## fluorite-structured NiSi₂(111) covered by La(001)
r²SCAN+rVV10 results
film–substrate separation: 1.88 Å

## zircon-structured HfSiO₄(101) covered by Pd(001)
r²SCAN+rVV10 results
film–substrate separation: 2.11 Å

## Si-terminated X1 oxyorthosilicate-structured La₂SiO₅(010) covered by K(110)
r²SCAN+rVV10 results
film–substrate separation: 1.63 Å

## rhombohedral trifluoride-structured AlF₃(112̄0) covered by TiN(001)
r²SCAN+rVV10 results
film–substrate separation: 2.07 Å

## β-YF3-structured YF₃(001) covered by Pb(001)
r²SCAN+rVV10 results
film–substrate separation: 2.44 Å

## La-terminated X1 oxyorthosilicate-structured La₂SiO₅(010) covered by Rh(001)
r²SCAN+rVV10 results
film–substrate separation: 1.99 Å

## Sr-terminated orthorhombic perovskite-structured SrHfO₃(101) covered by Pd(111)
r²SCAN+rVV10 results
film–substrate separation: 2.39 Å

## TiN(001) on YOF(0001) (rhombohedral oxyfluoride structure)
r²SCAN+rVV10 results
film–substrate separation: 2.29 Å

## olivine-structured Mg₂SiO₄(100) covered by Pb(001)
r²SCAN+rVV10 results
film–substrate separation: 2.51 Å

## Sr-terminated orthorhombic perovskite-structured SrHfO₃(010) covered by W(110)
r²SCAN+rVV10 results
film–substrate separation: 2.37 Å

## Pb-terminated tetragonal perovskite-structured PbTiO₃(100) covered by Fe(110)
r²SCAN+rVV10 results
film–substrate separation: 2.25 Å

## scheelite-structured LiYF₄(112) covered by Ce(111)
r²SCAN+rVV10 results
film–substrate separation: 2.03 Å

## SiC(110) (zinc blende type) covered by CuZn(110)
r²SCAN+rVV10 results
film–substrate separation: 1.94 Å

## SiO₂(0001) (quartz type) covered by Rh(001)
r²SCAN+rVV10 results
film–substrate separation: 3.07 Å

## β-YF3-structured YF₃(111) covered by Ru(0001)
r²SCAN+rVV10 results
film–substrate separation: 2.05 Å

## TiO₂(101) (anatase type) covered by Pt₃Sn(111)
r²SCAN+rVV10 results
film–substrate separation: 2.04 Å